According to r2SCAN + spin-orbit coupling, Sc2S3 (scandium(III) sulfide) [Fddd] has an intrinsic thermopower at 900 K with a scattering rate proportional to the density of states of -254 μV K⁻¹.
According to HSE06 + spin-orbit coupling, RuB2 [Pmmn] has an intrinsic thermopower at 300 K with a scattering rate proportional to the density of states of 5 μV K⁻¹, an intrinsic thermopower at 600 K with a scattering rate proportional to the density of states of 10 μV K⁻¹ and an intrinsic thermopower at 900 K with a scattering rate proportional to the density of states of 13 μV K⁻¹.
According to HSE06 + spin-orbit coupling, Ta2Co2AlSb [I-42d] has an intrinsic thermopower at 900 K with a scattering rate proportional to the density of states of -214 μV K⁻¹.
According to r2SCAN + spin-orbit coupling, AgCa2Si3 [Fmmm] (remark: The undoped crystal's own electrons and holes change the coefficient by 10 μV/K or more up to 10²¹ per cm³ at 300 K, up to 10²¹ at 600 K and up to 10²¹ at 900 K, and the second set's often at heavier doping and lower temperature too. Those values, of which some even have their sign reversed, hang on the overlap, and on giving electrons and holes the same relaxation time. r2SCAN can close a real gap. HSE06 gives these bands no gap) has an intrinsic thermopower at 300 K with a scattering rate proportional to the density of states of -5 μV K⁻¹, an intrinsic thermopower at 600 K with a scattering rate proportional to the density of states of -6 μV K⁻¹ and an intrinsic thermopower at 900 K with a scattering rate proportional to the density of states of -8 μV K⁻¹.
According to HSE06 + spin-orbit coupling, Zn2Cu2Ca3P4 [P-3m1] has an intrinsic thermopower at 600 K with a scattering rate proportional to the density of states of 538 μV K⁻¹ and an intrinsic thermopower at 900 K with a scattering rate proportional to the density of states of 396 μV K⁻¹.
At the r2SCAN + spin-orbit coupling level, In2S5 [Cc] shows an intrinsic thermopower at 900 K with a scattering rate proportional to the density of states of -788 μV K⁻¹.
At the HSE06 + spin-orbit coupling level, Li3Ag2Ge3 [Pn-3m] shows an intrinsic thermopower at 300 K with a scattering rate proportional to the density of states of -2 μV K⁻¹, an intrinsic thermopower at 600 K with a scattering rate proportional to the density of states of 7 μV K⁻¹ and an intrinsic thermopower at 900 K with a scattering rate proportional to the density of states of 12 μV K⁻¹.
According to HSE06 + spin-orbit coupling, AuGe2S2 [C2/m] has an intrinsic thermopower at 300 K with a scattering rate proportional to the density of states of -17 μV K⁻¹, an intrinsic thermopower at 600 K with a scattering rate proportional to the density of states of -47 μV K⁻¹ and an intrinsic thermopower at 900 K with a scattering rate proportional to the density of states of -58 μV K⁻¹.